{"formula": "cubic Co2 Mg1 Zr1", "sg": "Fm-3m", "case": "+4.5% equibiaxial strain in (110), other strain components zero", "xc": "OFR2", "calculated VBM–CBM gap [eV]": 0.00}
{"formula": "monoclinic C6NH6Br3", "sg": "P2_1/m", "case": "neutral C monovacancy (site 6 of 6), 32 atoms per supercell", "xc": "HSE06@PBE", "calculated largest eigenvalue gap in the neighborhood of the Fermi level [eV]": 2.449, "calculated electronic gap between occupied and empty levels [eV]": 1.547}
{"formula": "Sc2ZrZn6", "sg": "P6/mmm", "xc": "r²SCAN", "plasma energy [eV]": 4.52, "rms Fermi velocity ⟨v_F²⟩^(1/2) [×10⁵ m/s]": 4.99, "interconnect figure of merit ρλ [×10⁻¹⁶ Ω m²]": 12.8, "smallest intraband plasma frequency [eV]": 3.77, "Drude plasma energy (maximum over directions) [eV]": 5.73, "ρλ product along the best axis [×10⁻¹⁶ Ω m²]": 8.12}
{"formula": "tetragonal Cl6 Cr1 K2 Mn1", "sg": "I4/m", "xc": "r2SCAN+U+rVV10", "electron effective mass m* [m₀]": 3.60}
{"formula": "Sr4V3O10", "sg": "I4/mmm", "case": "(001) surface", "xc": "r²SCAN", "E_surf [J/m^2]": 0.71}
{"formula": "monoclinic Cl1 Fe1 Li1 O4 W1", "sg": "P2_1/m", "xc": "r2SCAN+U", "E(VB) − E(VB−1) in the spin channel of the valence-band maximum [eV]": 0.00}
{"formula": "CrRu3", "sg": "Pm-3m", "case": "on the lattice of CrCo3", "xc": "MS-PBEl", "net magnetic moment μ [Bohr magnetons per atom]": 0.00}
{"formula": "monoclinic Ca1 Ge2 Mg3", "sg": "C2/m", "xc": "r²SCAN", "ε″ (interband, 0.5 eV)": 18, "ε″ (interband, 0.75 eV)": 21, "ε″ (interband, 1 eV)": 14, "ε″ (interband, 1.25 eV)": 15, "ε″ (interband, 1.5 eV)": 23, "ε″ (interband, 2 eV)": 25}